Calculated properties

[MACE-MPA-0 (machine-learned potential)] Al1 N2 Ti1 in R-3m: cell volume (hexagonal axes) = 109.1 Å³, number of atoms in the cell = 12
[DFT-PBEsol] Al1 Rh1 U1 in P-62m: cell volume = 161.2 Å³, number of formula units Z = 3, volume per atom = 17.91 Å³
[DFT-PBEsol] Co5 Pd1 V4 in Cm: cell volume = 461.6 Å³, number of atoms in the cell = 40
[PET-OMat-S+D3(BJ) (machine-learned potential)] Li2Sc2Te3Se in R3m: cell volume (hexagonal axes) = 713.1 Å³, number of atoms in the cell = 24, volume per atom = 29.71 Å³
[r2SCAN+U] Cu16 Fe1 O24 Sr7 in C2: cell volume = 1244 Å³, number of atoms in the cell = 96
[DFT-r2SCAN] half-Heusler HfIrSb: cell volume (12 atoms) = 249.2 Å³
[PET-OMat-S (machine-learned potential)] Ge2 Si3 Sn1 in Imm2: cell volume = 285.7 Å³, number of formula units Z = 2
[PET-MAD-S 1.6 (machine-learned potential)] O5 V1 W1 in I4mm: cell volume (Z = 2) = 230.6 Å³
[PBEsol+D3] Bi2Te3 in R-3m: cell volume (hexagonal axes, Z = 3) = 497.5 Å³
[DFT-PBEsol] Ir1 Ru3 in Imm2: cell volume = 107.8 Å³, number of formula units Z = 2
[DFT-PBEsol] Fe2 Pd1 Pt1 in Pmmm: cell volume (Z = 1) = 53.25 Å³
[r2SCAN+rVV10] Eu1 I6 Pb2 in P-31m: cell volume = 385.0 Å³, number of formula units Z = 1, volume per atom = 42.78 Å³
[DFT-PBEsol] Co2 Hf2 In1 Ir2 Zn1 in P-4m2: cell volume (Z = 1) = 120.3 Å³
[DFT-r2SCAN] Gd2 Hf1 Mg1 O6 in Ibca: cell volume (80 atoms) = 1101 Å³, volume per atom = 13.76 Å³
[DFT-PBEsol] Cs1 Er1 Se3 Zn1 in Cmcm: cell volume (Z = 4) = 689.3 Å³
[r2SCAN+D3(BJ)] Mg1 O4 Sn3 in P4mm: cell volume (Z = 1) = 138.4 Å³
[r2SCAN+U] Cu2 O4 Th1 in P42/nnm: cell volume (14 atoms) = 174.3 Å³, volume per atom = 12.45 Å³
[DFT (LDA)] SnGeSSe in R3m: cell volume (hexagonal axes, 12 atoms) = 267.9 Å³, volume per atom = 22.33 Å³
[MS-B86bl] ordered Al0.5Ga0.5P0.25As0.75 in Pmm2: cell volume (8 atoms) = 180.8 Å³
[DFT-PBEsol] layered perovskite Sr2MoO4 in I4/mmm: cell volume = 193.4 Å³, number of atoms in the cell = 14, volume per atom = 13.81 Å³
[HSE12s] Cd2 Cu1 Ga1 Te4 in I-4: cell volume (Z = 2) = 501.3 Å³, volume per atom = 31.33 Å³
[TM] Hf2VSi2Ge in Cmmm: cell volume (12 atoms) = 189.9 Å³
[DFT-PBEsol] copper aluminum dioxide in R-3m: cell volume (hexagonal axes) = 110.6 Å³, number of formula units Z = 3
[rigid-ion Morse (force field)] Al1 Mg1 O4 Sc1 in R3m: cell volume (hexagonal axes) = 225.9 Å³, number of formula units Z = 3
[PET-OMat-S (machine-learned potential)] C5 Ti1 Zr4 in I4/mmm: cell volume = 251.1 Å³, number of formula units Z = 2
[PET-MAD-S 1.6 (machine-learned potential)] Al1 In3 N4 in P-43m: cell volume = 112.9 Å³, number of formula units Z = 1
[PET-OMat-S (machine-learned potential)] Mo1 N2 Ti1 in P3m1: cell volume (Z = 2) = 79.54 Å³, volume per atom = 9.943 Å³
[PET-OMat-S (machine-learned potential)] Be1 Hg3 O4 in I-42m: cell volume = 234.0 Å³, number of formula units Z = 2, volume per atom = 14.63 Å³
[DFT-r2SCAN] Nb1 Pd12 V3 in P4/mmm: cell volume (Z = 1) = 237.6 Å³, volume per atom = 14.85 Å³
[PET-MAD-S 1.6 (machine-learned potential)] tantalum(III) nitride in P-62m: cell volume = 68.71 Å³, number of formula units Z = 3
[DFT-r2SCAN] body-centered cubic molybdenum: cell volume = 31.41 Å³, number of atoms in the cell = 2
[DFT-r2SCAN] Pb2O3 in P21/c: cell volume = 312.6 Å³, number of atoms in the cell = 20